First-principles data

| crystal | space group | theory | result |
|---|---|---|---|
| Zr<sub>2</sub>Zn | I4/mmm | r2SCAN meta-GGA | unit cell volume (Z = 2) 122.4 Å³ |
| K2PdS2 | Cmc21 | HSE06 hybrid DFT | unit cell volume 501.8 Å³; number of formula units Z 4 |
| Cs<sub>2</sub>KCrF<sub>6</sub> | Fm-3m | r2SCAN+U | unit cell volume (40 atoms) 727.6 Å³ |
| tetragonal BaTiO<sub>3</sub> | - | PBE+U | unit cell volume (Z = 1) 66.22 Å³ |
| RbKCd<sub>2</sub>As<sub>2</sub> | P4mm | DFT (PBEsol) | unit cell volume 167.1 Å³; number of atoms in the cell 6 |
| BaIrNiGa | R3m | DFT (PBEsol) | unit cell volume (hexagonal axes) 259.3 Å³; number of atoms in the cell 12; volume per atom 21.61 Å³ |
| Ca<sub>7</sub>N<sub>10</sub> | C2/m | r2SCAN meta-GGA | unit cell volume (Z = 2) 478.7 Å³ |
| C<sub>4</sub>H<sub>3</sub>OsO<sub>4</sub>P | Cc | rVV10 | unit cell volume (52 atoms) 743.9 Å³; volume per atom 14.31 Å³ |